At the DFT-r2SCAN level, Sr4PdTl3 (P4/mmm, no. 123) shows a theoretical band gap with SOC of 0.00 eV.

At the DFT-r2SCAN level, CaLa6Mg2 (C2/m, no. 12) shows a saturation magnetization of 0.013 T and a spin polarization ratio at the Fermi level of 4 %.

According to r2SCAN with HSE06 band edges, a N dopant on a S site in Cu2GaBS4 (I-4, no. 82) (in the growth that favours it most) (remark: further charges may be stable) has an energy of defect formation with the Fermi level at the gap centre of 2.43 eV.

At the r2SCAN+rVV10 level, C32H24Br4N8O10Zn (P-1, no. 2) shows an E_above_hull of 301 meV per atom, a crystal binding energy relative to isolated atoms of 5.02 eV/atom and a crystal density of 2.13 g cm⁻³.

At the DFT-r2SCAN level, Lu2(CN2)3 (R32, no. 155) (remark: signs depend on the cell's orientation) shows an ionic contribution to the Pockels coefficient r11 of -2.07 pm/V and an ionic contribution to the Pockels coefficient r41 of 0.11 pm/V.

At the r2SCAN+rVV10 level, Cd5OS4 (Cmc21, no. 36) shows a minimum principal piezoelectric strain coefficient for a field along the polar axis of -10.7 pC/N, a k²_max (thickness-shear mode) of 12.39 %, a largest thin-film transverse piezoelectric coefficient e31,f of 0.75 C/m² and a largest ratio of the squared effective piezoelectric coefficient e31,f to the absolute permittivity of 6.0 GPa.

At the HISS level, Ta2NbVS8 (Pmm2, no. 25) (remark: doubtful) shows a magnetic moment of 0.0 Bohr magnetons per atom.

At the DFT-r2SCAN level, CuGa (P6/mmm, no. 191) shows a Cu 3d projected DOS at the Fermi level (states/eV per Cu atom) of 0.12, a Ga 4s projected DOS at the Fermi level (states/eV per Ga atom) of 0.079 and a Ga 4p projected DOS at the Fermi level (states/eV per Ga atom) of 0.36.

At the DFT-HSE06 level, FeCuP2O6 (R3, no. 146) shows a maximum site-projected spin moment of 4.105 μ_B.

At the DFT-r2SCAN level, CsPtTl4 (Pmma, no. 51) shows a formation energy of -0.2 eV/atom.

At the DFT-r2SCAN level, Ni2GaAl3 (P-4m2) shows a spectral reflectance R(λ) at 450 nm of 38 %, a spectral reflectance R(λ) at 550 nm of 50 %, a spectral reflectance R(λ) at 633 nm of 68 % and a spectral reflectance R(λ) at 650 nm of 72 %.

According to HSE06+D3, GeSbSe (Pnna, no. 52) has a theoretical direct gap Eg^dir of 1.75 eV, a crystal density of 5.44 g cm⁻³ and a signed distance to the hull of all other phases (positive above) of 59 meV per atom.

According to r2SCAN+rVV10, Cd4ZnSe5 (R3m) has a bulk modulus of 56 GPa.

According to r2SCAN+rVV10, PtGa2I4Br4 (C2/m, no. 12) has an occupied I 5p band centre relative to the VBM of -2.38 eV, a 4p-projected electron count per Br site in the occupied bands of 5.3 and an occupied Br 4p band centre relative to the VBM of -1.97 eV.

At the r2SCAN with HSE06 band edges level, antisite Ga on the Si sublattice in AgGaSiS4 (I-4, no. 82) (remark: further charges may be stable) shows an ε(0/-) − Ev of 0.70 eV and an Ec − ε(0/-) of 2.86 eV.

At the DFT-r2SCAN level, Al2B3N5 (Imm2, no. 44) shows a largest N–ligand distance in the first coordination shell of 1.666 Å.